First-principles data

Within r2SCAN meta-GGA, VRh3Zn2 (space group Cmmm) is found to have an interband ε2 at 0.5 eV of 54, an interband ε2 at 0.75 eV of 37, an interband ε2 at 1 eV of 34, an interband ε2 at 1.25 eV of 27, an interband ε2 at 1.5 eV of 28 and an interband ε2 at 2 eV of 33.
ScHfRh2 (space group P4/mmm) was studied in r2SCAN meta-GGA, where its interband ε2 at 3 eV equals 7.4 and its interband ε2 at 5 eV equals 13.
Fe6CoGe (space group R-3m) was studied in r2SCAN meta-GGA, where its interband ε2 at 0.5 eV equals 48, its interband ε2 at 0.75 eV equals 42, its interband ε2 at 1 eV equals 40, its interband ε2 at 1.25 eV equals 34, its interband ε2 at 1.5 eV equals 22 and its interband ε2 at 2 eV equals 19.
Within r2SCAN meta-GGA, ScTi4Rh5 (space group P4/mmm) is found to have an interband ε2 at 0.5 eV of 67, an interband ε2 at 0.75 eV of 31, an interband ε2 at 1 eV of 26, an interband ε2 at 1.25 eV of 24, an interband ε2 at 1.5 eV of 21 and an interband ε2 at 2 eV of 15.
Within r2SCAN meta-GGA, Ag5Zn2 (space group C2/c) is found to have an interband ε2 at 0.5 eV of 68, an interband ε2 at 0.75 eV of 54, an interband ε2 at 1 eV of 38, an interband ε2 at 1.25 eV of 24, an interband ε2 at 1.5 eV of 15 and an interband ε2 at 2 eV of 4.5.
MgPd14Sb (space group P4/mmm) was studied in r2SCAN meta-GGA, where its interband ε2 at 0.5 eV equals 116, its interband ε2 at 0.75 eV equals 67, its interband ε2 at 1 eV equals 48, its interband ε2 at 1.25 eV equals 36, its interband ε2 at 1.5 eV equals 27 and its interband ε2 at 2 eV equals 19.
Within r2SCAN meta-GGA, CaLaIrCu (space group Amm2) is found to have an interband ε2 at 3 eV of 13 and an interband ε2 at 5 eV of 5.6.
La2Ni3Zn5 (space group P-4m2) was studied in r2SCAN meta-GGA, where its interband ε2 at 3 eV equals 10 and its interband ε2 at 5 eV equals 6.0.
Within r2SCAN meta-GGA, Y3Mo2N6 (space group I4/mmm) is found to have an interband ε2 at 3 eV of 9.6 and an interband ε2 at 5 eV of 7.4.
Ca2PdPt2 (space group Immm) was studied in r2SCAN meta-GGA, where its interband ε2 at 3 eV equals 11 and its interband ε2 at 5 eV equals 6.7.
Sc3Rh4Sn (space group R-3m) was studied in r2SCAN meta-GGA, where its interband ε2 at 0.5 eV equals 35, its interband ε2 at 0.75 eV equals 38, its interband ε2 at 1 eV equals 49, its interband ε2 at 1.25 eV equals 27, its interband ε2 at 1.5 eV equals 19 and its interband ε2 at 2 eV equals 13.
Within r2SCAN+rVV10, Sr2IrC (space group Immm) is found to have an interband ε2 at 0.5 eV of 9.1, an interband ε2 at 0.75 eV of 8.9, an interband ε2 at 1 eV of 13, an interband ε2 at 1.25 eV of 9.0, an interband ε2 at 1.5 eV of 6.2 and an interband ε2 at 2 eV of 4.5.